BHS (space group R3m); r²SCAN+rVV10; barrier to sliding 1.05 meV/Å²
rhombohedral Ga2 Mg1 Te4 (space group R-3m); r²SCAN+rVV10; barrier to sliding 1.88 meV/Å²; barrier to sliding, at the harder gap if there are two 1.88 meV/Å²
monoclinic Nb1 Te2 (space group Cc); r²SCAN+D4; barrier to sliding 2.39 meV/Å²; barrier to sliding, at the harder gap if there are two 2.39 meV/Å²
TiSeBr (space group P21/m); r²SCAN+rVV10; barrier to sliding 5.43 meV/Å²; barrier to sliding, at the harder gap if there are two 5.43 meV/Å²
orthorhombic S5 Zr1 (space group Cmcm); rev-vdW-DF2; barrier to sliding 3.50 meV/Å²; barrier to sliding, at the harder gap if there are two 3.50 meV/Å²
3R-TaSe2 (space group R3m); r²SCAN+D4; barrier to sliding 1.30 meV/Å²; barrier to sliding, at the harder gap if there are two 1.30 meV/Å²